Simulation summary

1. Ti4Ga3Si5 in Cm: DFT (r2SCAN) cell volume 355.9 Å³, number of formula units Z 2
2. VWC2 in R-3m, #166: HISS+SOC unit cell volume (hexagonal axes, 12 atoms) 112.3 Å³
3. AuY in Cmcm, #63: DFT (r2SCAN) cell volume (Z = 4) 190.3 Å³
4. K2CdBrCl3 in Cm: hybrid DFT (HSE06) cell volume (Z = 2) 420.1 Å³
5. RhGd2Si3 in P6_3/mmc, #194: PBE+U cell volume 471.4 Å³, number of atoms in the cell 24, volume per atom 19.64 Å³
6. AlOBr in Pmmn, #59: r2SCAN+rVV10 volume of the unit cell 98.28 Å³, number of atoms in the cell 6
7. GaIn2P2Sb in P1, #1: PET-OMAD-S (machine-learned potential) cell volume V 156.6 Å³, number of formula units Z 1, volume per atom 26.11 Å³
8. zinc-blende ZnS in F-43m: WC unit cell volume (8 atoms) 153.4 Å³
9. Al2NiCu3Ti2 in Pn-3m, #224: EAM (force field) cell volume V 228.9 Å³, number of formula units Z 2
10. PdSb2 in Pnnm: HSEsol conventional cell volume (6 atoms) 137.3 Å³
11. Hg2ZnSeTe2 in P3m1: DFT (r2SCAN) volume of the unit cell (Z = 1) 187.2 Å³
12. BaMg2LaCo in P4/mmm: AM05 conventional cell volume 137.9 Å³, number of atoms in the cell 5
13. VN in P63/mmc: DFT (r2SCAN) unit cell volume (Z = 2) 33.80 Å³
14. HgNa2GeSe4 in I-42m, #121: hybrid DFT (HSE06) unit-cell volume 397.8 Å³, number of formula units Z 2, volume per atom 24.86 Å³
15. K2Zn(SO4)2 in P21/c: DFT (r2SCAN) conventional cell volume (52 atoms) 757.6 Å³
16. VO2(R): TPSS unit cell volume 59.01 Å³, number of atoms in the cell 6
17. Zr2CaSrO6 in P4/mmm, #123: MACE-MPA-0 (machine-learned potential) volume of the conventional unit cell 145.9 Å³, number of atoms in the cell 10, volume per atom 14.59 Å³
18. SnMgAg2Se2Te2 in C2, #5: DFT (r2SCAN) cell volume V (16 atoms) 485.4 Å³
19. In2SrI4 in C2/m, #12: SevenNet-0 (machine-learned potential) unit cell volume (Z = 2) 642.9 Å³
20. BiAgS2 in R-3m, #166: PET-OMat-S (machine-learned potential) unit-cell volume (hexagonal axes) 270.8 Å³, number of formula units Z 3
21. In6Ag4Ba in P-6m2, #187: DFT (r2SCAN) unit cell volume (11 atoms) 263.3 Å³
22. Ni5Ba6O15 in R32, #155: DFT (r2SCAN) cell volume V (hexagonal axes) 1087 Å³, number of formula units Z 3
23. Fe7Al in Fm-3m: PET-OMat-S (machine-learned potential) volume of the conventional unit cell 381.0 Å³, number of formula units Z 4
24. NiPtFe6 in P4/mmm, #123: PET-OMat-S (machine-learned potential) (remark: doubtful: it relaxed to a cell whose proportions differ from the given one's by over 8%) unit cell volume (Z = 1) 98.05 Å³, volume per atom 12.26 Å³